Computed values

- Mo3Ru2Cu (P4/mmm): PET-MAD-S 1.6 (machine-learned potential) unit cell volume 86.01 Å³, number of formula units Z 1
- Na2TlTaO4 (I-42m): DFT-r2SCAN unit cell volume (Z = 2) 264.8 Å³
- AlB3N4 (R3m): PET-OMat-S (machine-learned potential) volume of the unit cell (hexagonal axes) 170.0 Å³, number of atoms in the cell 24
- NbMoRh2Al4 (P-4m2): DFT (LDA) unit cell volume (Z = 1) 116.4 Å³
- GaGeSb (P-3m1): SevenNet-l3i5 (machine-learned potential) volume of the unit cell (6 atoms) 164.5 Å³
- Ni4RhAl5 (P4/mmm): DFT-r2SCAN unit-cell volume (Z = 1) 120.6 Å³
- Ag2P2O7 (C2/m): DFT-PBEsol unit cell volume 278.5 Å³, number of formula units Z 2
- LaNiC2 (Amm2): MACE-MPA-0 (machine-learned potential) unit cell volume 111.3 Å³, number of atoms in the cell 8, volume per atom 13.91 Å³
- Mo2NH (I41/amd): DFT-r2SCAN unit cell volume (Z = 4) 150.4 Å³
- Tl2O6BrCl (R3m): DFT-r2SCAN conventional cell volume (hexagonal axes) 526.3 Å³, number of formula units Z 3
- K4UNp3S8 (R-3m): r²SCAN+rVV10 conventional cell volume (hexagonal axes, 48 atoms) 1295 Å³
- Ca2SrWO6 (C2/m): DFT-PBEsol conventional cell volume (20 atoms) 276.8 Å³